{"formula": "Ba2YInSe5 (barium yttrium indium selenide)", "sg": "Cmc2_1", "case": "positive charge carriers (holes)", "xc": "HSE06 with spin–orbit coupling", "maximum PF/τ at 300 K [×10¹⁰ W/(m K² s)]": 4.9, "maximum PF/τ at 600 K [×10¹⁰ W/(m K² s)]": 12, "maximum PF/τ at 900 K [×10¹⁰ W/(m K² s)]": 17}
{"formula": "K2ZnBr4 (potassium zinc bromide)", "sg": "P2_1", "case": "positive charge carriers (holes)", "xc": "r²SCAN with spin–orbit coupling", "maximum PF/τ at 300 K [×10¹⁰ W/(m K² s)]": 7.7, "maximum PF/τ at 600 K [×10¹⁰ W/(m K² s)]": 16, "maximum PF/τ at 900 K [×10¹⁰ W/(m K² s)]": 19}
{"formula": "Sr4RhTaO8 (strontium rhodium tantalum oxide)", "sg": "Cmmm", "case": "electron carriers", "xc": "r²SCAN with spin–orbit coupling", "peak τ-scaled power factor σS²/τ at 900 K under the constraint abs(S) ≥ 100 μV K⁻¹ [×10¹⁰ W/(m K² s)]": 26}
{"formula": "CdAg2SiSe2S2", "sg": "C2", "case": "electron carriers", "xc": "HSE06 with spin–orbit coupling", "maximum PF/τ at 300 K [×10¹⁰ W/(m K² s)]": 1.7, "maximum PF/τ at 600 K [×10¹⁰ W/(m K² s)]": 4.8, "maximum PF/τ at 900 K [×10¹⁰ W/(m K² s)]": 8.5}
{"formula": "K3Nb3O12B2", "sg": "P31m", "case": "positive charge carriers (holes)", "xc": "r²SCAN with spin–orbit coupling", "remark": "The holes are so heavy that they may hop rather than move in bands, which the calculation assumes", "maximum PF/τ at 300 K [×10¹⁰ W/(m K² s)]": 13, "maximum PF/τ at 600 K [×10¹⁰ W/(m K² s)]": 23, "maximum PF/τ at 900 K [×10¹⁰ W/(m K² s)]": 29}
{"formula": "SbP3O9", "sg": "Cc", "case": "electrons", "xc": "HSE06 with spin–orbit coupling", "maximum PF/τ at 300 K [×10¹⁰ W/(m K² s)]": 7.2, "maximum PF/τ at 600 K [×10¹⁰ W/(m K² s)]": 12, "maximum PF/τ at 900 K [×10¹⁰ W/(m K² s)]": 12}
{"formula": "Ca4SnSe5 (calcium tin selenide)", "sg": "C2/m", "case": "positive charge carriers (holes)", "xc": "HSE06 with spin–orbit coupling", "maximum PF/τ at 300 K [×10¹⁰ W/(m K² s)]": 8.0, "maximum PF/τ at 600 K [×10¹⁰ W/(m K² s)]": 16, "maximum PF/τ at 900 K [×10¹⁰ W/(m K² s)]": 18}
{"formula": "BaSr3Sb2O", "sg": "I4mm", "case": "holes", "xc": "r²SCAN with spin–orbit coupling", "remark": "The undoped crystal's own electrons and holes change the coefficient by 10 μV/K or more up to 10¹⁸ per cm³ at 900 K, and the second set's often at heavier doping and lower temperature too. Those values hang on the gap, and on giving electrons and holes the same relaxation time. r2SCAN usually makes a gap too narrow. HSE06 gives these bands a gap of 1.13 eV", "maximum PF/τ at 300 K [×10¹⁰ W/(m K² s)]": 4.9, "maximum PF/τ at 600 K [×10¹⁰ W/(m K² s)]": 10, "maximum PF/τ at 900 K [×10¹⁰ W/(m K² s)]": 16}
{"formula": "ZrNiSi (zirconium nickel silicide)", "sg": "Pnma", "case": "electron carriers", "xc": "r²SCAN with spin–orbit coupling", "remark": "The undoped crystal's own electrons and holes change the coefficient by 10 μV/K or more up to 10²¹ per cm³ at 300 K, up to 10²¹ at 600 K and up to 10²¹ at 900 K, and the second set's often at heavier doping and lower temperature too. Those values hang on the overlap, and on giving electrons and holes the same relaxation time. HSE06 gives these bands no gap", "maximum PF/τ at 300 K [×10¹⁰ W/(m K² s)]": 17, "maximum PF/τ at 600 K [×10¹⁰ W/(m K² s)]": 33, "maximum PF/τ at 900 K [×10¹⁰ W/(m K² s)]": 34}
{"formula": "fluorite-type RaF2", "case": "electron carriers", "xc": "r²SCAN with spin–orbit coupling", "maximum PF/τ at 300 K [×10¹⁰ W/(m K² s)]": 2.8, "maximum PF/τ at 600 K [×10¹⁰ W/(m K² s)]": 7.7, "maximum PF/τ at 900 K [×10¹⁰ W/(m K² s)]": 14}
{"formula": "HgAg2GeO4", "sg": "Fmm2", "case": "electron carriers", "xc": "r²SCAN with spin–orbit coupling", "remark": "The undoped crystal's own electrons and holes change the coefficient by 10 μV/K or more up to 10¹⁹ per cm³ at 300 K, up to 10²⁰ at 600 K and up to 10²⁰ at 900 K, and the second set's often at heavier doping and lower temperature too. Those values hang on the overlap, and on giving electrons and holes the same relaxation time. r2SCAN can close a real gap. HSE06 gives these bands a gap of 0.81 eV", "maximum PF/τ at 300 K [×10¹⁰ W/(m K² s)]": 1.2, "maximum PF/τ at 600 K [×10¹⁰ W/(m K² s)]": 4.2, "maximum PF/τ at 900 K [×10¹⁰ W/(m K² s)]": 8.7}
{"formula": "BaCaSi (barium calcium silicide)", "sg": "Pnma", "case": "electron carriers", "xc": "HSE06 with spin–orbit coupling", "peak τ-scaled power factor σS²/τ at 600 K under the constraint abs(S) ≥ 100 μV K⁻¹ [×10¹⁰ W/(m K² s)]": 7.8}
{"formula": "MoO3 (molybdenum oxide)", "sg": "Pc", "case": "positive charge carriers (holes)", "xc": "HSE06 with spin–orbit coupling", "maximum PF/τ at 300 K [×10¹⁰ W/(m K² s)]": 8.3, "maximum PF/τ at 600 K [×10¹⁰ W/(m K² s)]": 16, "maximum PF/τ at 900 K [×10¹⁰ W/(m K² s)]": 23}
{"formula": "BaMgH4 (barium magnesium hydride)", "sg": "Cmcm", "case": "positive charge carriers (holes)", "xc": "HSE06 with spin–orbit coupling", "maximum PF/τ at 300 K [×10¹⁰ W/(m K² s)]": 3.0, "maximum PF/τ at 600 K [×10¹⁰ W/(m K² s)]": 8.3, "maximum PF/τ at 900 K [×10¹⁰ W/(m K² s)]": 15}
{"formula": "CsCdAuS2 (cesium cadmium gold sulfide)", "sg": "Cmme", "case": "positive charge carriers (holes)", "xc": "HSE06 with spin–orbit coupling", "peak τ-scaled power factor σS²/τ at 300 K under the constraint abs(S) ≥ 100 μV K⁻¹ [×10¹⁰ W/(m K² s)]": 11}
{"formula": "Ir2S3 (iridium sulfide)", "sg": "Pbcn", "case": "positive charge carriers (holes)", "xc": "HSE06 with spin–orbit coupling", "peak τ-scaled power factor σS²/τ at 300 K under the constraint abs(S) ≥ 100 μV K⁻¹ [×10¹⁰ W/(m K² s)]": 3.8, "peak τ-scaled power factor σS²/τ at 600 K under the constraint abs(S) ≥ 100 μV K⁻¹ [×10¹⁰ W/(m K² s)]": 20}
{"formula": "BaAu2SnSe3S", "sg": "P1", "case": "holes", "xc": "r²SCAN with spin–orbit coupling", "remark": "The undoped crystal's own electrons and holes change the coefficient by 10 μV/K or more up to 10¹⁸ per cm³ at 900 K, and the second set's often at heavier doping and lower temperature too. Those values hang on the gap, and on giving electrons and holes the same relaxation time. r2SCAN usually makes a gap too narrow. HSE06 gives these bands a gap of 1.29 eV", "maximum PF/τ at 300 K [×10¹⁰ W/(m K² s)]": 3.9, "maximum PF/τ at 600 K [×10¹⁰ W/(m K² s)]": 9.9, "maximum PF/τ at 900 K [×10¹⁰ W/(m K² s)]": 16}
{"formula": "YBi3V4O16 (yttrium bismuth vanadium oxide)", "sg": "C222", "case": "positive charge carriers (holes)", "xc": "HSE06 with spin–orbit coupling", "maximum PF/τ at 300 K [×10¹⁰ W/(m K² s)]": 13, "maximum PF/τ at 600 K [×10¹⁰ W/(m K² s)]": 21, "maximum PF/τ at 900 K [×10¹⁰ W/(m K² s)]": 26}
{"formula": "ZnSiAsP", "sg": "Cc", "case": "positive charge carriers (holes)", "xc": "r²SCAN with spin–orbit coupling", "maximum PF/τ at 300 K [×10¹⁰ W/(m K² s)]": 12, "maximum PF/τ at 600 K [×10¹⁰ W/(m K² s)]": 42, "maximum PF/τ at 900 K [×10¹⁰ W/(m K² s)]": 76}
{"formula": "K3ZnH5 (potassium zinc hydride)", "sg": "I4/mcm", "case": "electron carriers", "xc": "HSE06 with spin–orbit coupling", "maximum PF/τ at 300 K [×10¹⁰ W/(m K² s)]": 12, "maximum PF/τ at 600 K [×10¹⁰ W/(m K² s)]": 33, "maximum PF/τ at 900 K [×10¹⁰ W/(m K² s)]": 58}
{"formula": "In6PtGe2O9", "sg": "Fm-3m", "case": "positive charge carriers (holes)", "xc": "r²SCAN with spin–orbit coupling", "maximum PF/τ at 300 K [×10¹⁰ W/(m K² s)]": 15, "maximum PF/τ at 600 K [×10¹⁰ W/(m K² s)]": 17, "maximum PF/τ at 900 K [×10¹⁰ W/(m K² s)]": 18}
{"formula": "CaBa3Sb2O9", "sg": "C2/c", "case": "positive charge carriers (holes)", "xc": "HSE06 with spin–orbit coupling", "remark": "The holes are so heavy that they may hop rather than move in bands, which the calculation assumes", "maximum PF/τ at 300 K [×10¹⁰ W/(m K² s)]": 11, "maximum PF/τ at 600 K [×10¹⁰ W/(m K² s)]": 14, "maximum PF/τ at 900 K [×10¹⁰ W/(m K² s)]": 17}
{"formula": "Ba3Si6O12N2", "sg": "P-3", "case": "holes", "xc": "r²SCAN with spin–orbit coupling", "maximum PF/τ at 300 K [×10¹⁰ W/(m K² s)]": 11, "maximum PF/τ at 600 K [×10¹⁰ W/(m K² s)]": 15, "maximum PF/τ at 900 K [×10¹⁰ W/(m K² s)]": 13}
{"formula": "Ba2CaGa2P4 (barium calcium gallium phosphide)", "sg": "C2/m", "case": "positive charge carriers (holes)", "xc": "r²SCAN with spin–orbit coupling", "remark": "The undoped crystal's own electrons and holes change the coefficient by 10 μV/K or more up to 10¹⁹ per cm³ at 600 K and up to 10²⁰ at 900 K, and the second set's often at heavier doping and lower temperature too. Those values, of which some even have their sign reversed, hang on the gap, and on giving electrons and holes the same relaxation time. r2SCAN usually makes a gap too narrow. HSE06 gives these bands a gap of 0.86 eV", "maximum PF/τ at 300 K [×10¹⁰ W/(m K² s)]": 22, "maximum PF/τ at 600 K [×10¹⁰ W/(m K² s)]": 40, "maximum PF/τ at 900 K [×10¹⁰ W/(m K² s)]": 52}
{"formula": "BiLaO2Te", "sg": "I4mm", "case": "positive charge carriers (holes)", "xc": "r²SCAN with spin–orbit coupling", "remark": "The undoped crystal's own electrons and holes change the coefficient by 10 μV/K or more up to 10¹⁸ per cm³ at 600 K and up to 10¹⁹ at 900 K, and the second set's often at heavier doping and lower temperature too. Those values hang on the gap, and on giving electrons and holes the same relaxation time. r2SCAN usually makes a gap too narrow. HSE06 gives these bands a gap of 1.01 eV", "maximum PF/τ at 300 K [×10¹⁰ W/(m K² s)]": 47, "maximum PF/τ at 600 K [×10¹⁰ W/(m K² s)]": 91, "maximum PF/τ at 900 K [×10¹⁰ W/(m K² s)]": 120}
{"formula": "MgZnSnSe4 (magnesium zinc tin selenide)", "sg": "I-4", "case": "positive charge carriers (holes)", "xc": "r²SCAN with spin–orbit coupling", "peak τ-scaled power factor σS²/τ at 300 K under the constraint abs(S) ≥ 100 μV K⁻¹ [×10¹⁰ W/(m K² s)]": 9.1}
{"formula": "MgCaP2Se6", "sg": "R3", "case": "electron carriers", "xc": "HSE06 with spin–orbit coupling", "maximum PF/τ at 300 K [×10¹⁰ W/(m K² s)]": 17, "maximum PF/τ at 600 K [×10¹⁰ W/(m K² s)]": 32, "maximum PF/τ at 900 K [×10¹⁰ W/(m K² s)]": 43}
{"formula": "AlZnBS4", "sg": "I-4", "case": "electron carriers", "xc": "HSE06 with spin–orbit coupling", "maximum PF/τ at 300 K [×10¹⁰ W/(m K² s)]": 9.3, "maximum PF/τ at 600 K [×10¹⁰ W/(m K² s)]": 27, "maximum PF/τ at 900 K [×10¹⁰ W/(m K² s)]": 50}
{"formula": "MgHg2S3", "sg": "Imm2", "case": "holes", "xc": "HSE06 with spin–orbit coupling", "peak τ-scaled power factor σS²/τ at 300 K under the constraint abs(S) ≥ 100 μV K⁻¹ [×10¹⁰ W/(m K² s)]": 11}
{"formula": "In2AlAs3 (indium aluminum arsenide)", "sg": "I-4m2", "case": "positive charge carriers (holes)", "xc": "r²SCAN with spin–orbit coupling", "remark": "The undoped crystal's own electrons and holes change the coefficient by 10 μV/K or more up to 10¹⁸ per cm³ at 900 K, and the second set's often at heavier doping and lower temperature too. Those values hang on the gap, and on giving electrons and holes the same relaxation time. r2SCAN usually makes a gap too narrow. HSE06 gives these bands a gap of 1.03 eV", "maximum PF/τ at 300 K [×10¹⁰ W/(m K² s)]": 7.9, "maximum PF/τ at 600 K [×10¹⁰ W/(m K² s)]": 27, "maximum PF/τ at 900 K [×10¹⁰ W/(m K² s)]": 50}
{"formula": "TaMnCoAl", "sg": "F-43m", "case": "holes", "xc": "HSE06 with spin–orbit coupling", "maximum PF/τ at 300 K [×10¹⁰ W/(m K² s)]": 15, "maximum PF/τ at 600 K [×10¹⁰ W/(m K² s)]": 51, "maximum PF/τ at 900 K [×10¹⁰ W/(m K² s)]": 92}
{"formula": "HgGeSe", "sg": "P3m1", "case": "electron carriers", "xc": "r²SCAN with spin–orbit coupling", "remark": "The undoped crystal's own electrons and holes change the coefficient by 10 μV/K or more up to 10¹⁹ per cm³ at 300 K, up to 10¹⁹ at 600 K and up to 10²⁰ at 900 K, and the second set's often at heavier doping and lower temperature too. Those values hang on the gap, and on giving electrons and holes the same relaxation time. r2SCAN usually makes a gap too narrow. HSE06 gives these bands a gap of 0.20 eV", "peak τ-scaled power factor σS²/τ at 600 K under the constraint abs(S) ≥ 100 μV K⁻¹ [×10¹⁰ W/(m K² s)]": 29, "peak τ-scaled power factor σS²/τ at 900 K under the constraint abs(S) ≥ 100 μV K⁻¹ [×10¹⁰ W/(m K² s)]": 66}